Calculations on a substitutional O impurity at the F site in monoclinic InScF4 (space group C2/c, monoclinic) (crystallographic site 8f, atomic coordinates (0.21, 0.46, 0.69)) with HSE06 yield a charge-state transition level (+/0) referenced to the VBM of 0.66 eV, a charge-state transition level (+/0) under the CBM of 3.01 eV, a charge-state transition level (0/-) referenced to the VBM of 0.66 eV and a charge-state transition level (0/-) under the CBM of 3.01 eV.
With r2SCANh, we obtain for monoclinic EuKSiS4 (space group P21, monoclinic) an E_form of -1.49 eV atom⁻¹.
Calculations on CB electrons in orthorhombic ZnHgTe2 (space group Pmn21, orthorhombic) with HSE06+SOC yield a 300 K Seebeck coefficient when doped to 1e+18 carriers per cubic centimeter of -166 μV/K and a 300 K Seebeck coefficient when doped to 1e+19 carriers per cubic centimeter of -52 μV/K.
Calculations on orthorhombic Fe10Sr10O27 (space group Pmm2, orthorhombic) with r2SCAN+U yield a magnetisation μ0M of 0.13 T and a spin polarization at EF of 38 %.
Calculations on amorphous Si65B26Al9 oxide with r2SCAN+rVV10 (remark: a learned potential made the glass) yield a cv (harmonic, 100 K) of 0.279 J/(g K), a cv (harmonic, 150 K) of 0.431 J/(g K), a cv (harmonic, 200 K) of 0.562 J/(g K), a cv (harmonic, 250 K) of 0.673 J/(g K), a cv (harmonic, 300 K) of 0.769 J/(g K) and a cv (harmonic, 400 K) of 0.918 J/(g K).
With r2SCAN, we obtain for Gd2Pt3InGa4 (space group Cmc21) a density of electronic states at εF of 0.42 per eV per atom.
With LDA+U, we obtain for a substitutional Ge impurity at the Fe site in monoclinic Fe2Cs4O5 (space group C2/c, monoclinic) (1 out of 8) (remark: not the ground state) a calculated largest gap near EF of 0.921 eV and a calculated electronic gap between occupied and empty levels of 0.306 eV.
Calculations on monoclinic Bi2RhCa8 (space group C2/m, monoclinic) with r2SCAN yield a calculated E_gap of 0.00 eV.
Calculations on orthorhombic Ga4RhZr (space group Cmcm, orthorhombic) with r2SCAN yield a Bader partial charge averaged over Zr sites of 1.51 e, a Bader partial charge averaged over Rh sites of -1.19 e and a Bader partial charge averaged over Ga sites of -0.08 e.
With HSE06+SOC, we obtain for hole-type charge carriers in orthorhombic Nb2Cs5S4Cl9 (space group Immm, orthorhombic) a 900 K Seebeck coefficient when doped to 1e+18 carriers per cubic centimeter of 698 μV/K, a 900 K Seebeck coefficient when doped to 1e+19 carriers per cubic centimeter of 500 μV/K, a 900 K Seebeck coefficient when doped to 1e+20 carriers per cubic centimeter of 299 μV/K and a 900 K Seebeck coefficient when doped to 1e+21 carriers per cubic centimeter of 76 μV/K.
With r2SCAN+U, we obtain for triclinic Fe2Ti3WP6O24 (space group P1, triclinic) a 3d-projected electron count per Fe site in the occupied bands of 6.2, a Fe 3d-band center vs. VBM (occupied states) of -4.65 eV, a 3d-projected electron count per Ti site in the occupied bands of 1.9, a Ti 3d-band center vs. VBM (occupied states) of -5.56 eV, a 5d-projected electron count per W site in the occupied bands of 3.9 and a W 5d-band center vs. VBM (occupied states) of -3.05 eV.
With a dielectric-dependent hybrid+SOC, we obtain for KNb0.75Sb0.25O3/LaScO3, pseudomorphic on GdScO3(001) a VBO (KNb0.75Sb0.25O3 − LaScO3) of -0.398 eV, a calculated energy gap of KNb0.75Sb0.25O3 of 3.253 eV and a calculated energy gap of LaScO3 of 6.209 eV.
Calculations on Y2Zn3 (space group Cmcm) with r2SCAN (remark: metallic, and in good metals electrons carry most of the heat) yield a Pugh's ratio B/G of 1.78, a longitudinal speed of sound of 4.55 km s⁻¹, a transverse acoustic velocity of 2.58 km s⁻¹, a mean acoustic wave velocity of 2.87 km s⁻¹, a θD of 307 K and a minimum lattice thermal conductivity κ_min of 0.70 W/(m·K).
With PBEsol, we obtain for tetragonal Mo2Ir2Si3Ge (space group P4mm, tetragonal) an average volume per atom of 13.7 Å³ per atom.
With r2SCAN, we obtain for monoclinic Ta6YC3S6(001) (space group C2/m, monoclinic) (top layer a half layer of Y, then 3 S) a surface energy per unit area of 1.00 J/m2.
Calculations on NdPdZn (space group P-62m) with r2SCAN yield an average volume per atom of 20.8 Å³ per atom.
Calculations on cubic BiAuSr2 (space group Fm-3m, cubic) with PET-OMAD-S (machine-learned potential) yield a bulk modulus B of 39 GPa.
Calculations on TaTiVZrS8 (space group P2/m) with PBEsol+DMFT yield a maximum dynamically screened moment of a d shell in the paramagnetic state of 1.733 μB, a max. instantaneous d moment of 2.287 μB and a quasiparticle mass enhancement of 3.033.
With r2SCAN, we obtain for the (001) surface of Sr4RhPt (space group C2/c) (5.6 Å film) a surface energy per unit area of 0.36 J/m2.
Calculations on Fe4CoPt3 (space group I4/mmm) with r2SCAN yield an E_form of -0.25 eV atom⁻¹.
Calculations on orthorhombic IrTh3H4O4 (space group Amm2, orthorhombic) with r2SCAN+rVV10 yield a modulus of rigidity of 60 GPa and an E-modulus of 159 GPa.
Calculations on wurtzite-derived beta-GaCuO2 with r2SCAN yield a static εr of 12.1.
Calculations on orthorhombic InAgTeSe (space group I212121, orthorhombic) with r2SCAN+rVV10 yield a highest phonon frequency ω_max of 211 cm^-1, a maximum longitudinal phonon frequency at the Gamma point of 211 cm^-1, a ⟨ωph⟩ of 111 cm^-1, a ΘD from the first moment of the phonon DOS of 214 K, a largest phonon band gap of 11 cm^-1 and a zero-point vibrational energy of 20.7 meV per atom.
Calculations on triclinic SnGaMg (space group P-1, triclinic) with r2SCAN yield a ρλ along the worst axis of 19.9 ×10⁻¹⁶ Ω m².